Simulation summary

- ZnNiGe2O6 [C2/c]: r2SCAN+U elastic constant C46 21.2 GPa
- wurtzite aluminum nitride [P6₃mc], C_N-Be_Al: PBE0 (remark: Be_Al–C_N(+4) may not be converged; C_N(+4) may not be converged) association energy for (Be_Al–C_N)⁺⁴ from Be_Al⁰ + C_N⁺⁴ (energy released on pairing) 3.83 eV
- BiSb₃P₄Te₄ [P1]: rVV10 compression modulus 19 GPa
- TiGeO₃ [I4/m]: r2SCAN+U+rVV10 electron density-of-states effective mass 1.2 m_0, effective density of states in the conduction band at 300 K 3.4e+19 per cm³, splitting between the lowest and second-lowest conduction bands 0.53 eV, effective mass (holes) 1.2 m_0, valence-band density-of-states effective mass 1.2 m_0, hole effective density of states (Nv) at 300 K 3.3e+19 per cm³
- C₁₀H₁₀N₂O₃ [P2₁]: r2SCAN+rVV10 E(VB) − E(VB−1) 0.00 eV
- BaSrHf₂O₆ [P4/mmm]: GGA-PBEsol V/N 14 Å³ per atom
- Nb₆P₂N [C2/m]: r²SCAN real part of the dielectric constant at a wavelength of 633 nm 1.7, Im(ε) at 633 nm 26
- In₃CrF₆ [R3̄], (112̄0) facet: r2SCAN+U specific surface energy 0.2 J m⁻²
- KRbLaYTe₄ [P2/m]: LDA E_f -1.4 eV/atom
- m-MgB₁₂C₂: r2SCAN shifted to the HSE06 gap static index of refraction (electronic only) 2.64, high-frequency relative permittivity 6.97, real part of the complex refractive index at 589 nm 2.73, zero-frequency electronic birefringence Δn(0) 0.105, optical anisotropy Δn (589 nm) 0.121, Abbe number 26
- Zr2Ta3Fe [P63/mmc]: r²SCAN magnetization M 0.0 μB/atom
- Mg₄Rh₂GaAl [P6̄m2]: r²SCAN imaginary dielectric function ε2 (interband only) at 3 eV 6.9, imaginary dielectric function ε2 (interband only) at 5 eV 5.4